DFT results

DFT (r2SCAN) run on La2Sc4P2S (space group Cm) finished: mean distance from the P site to its 8 nearest neighbours = 2.868 Å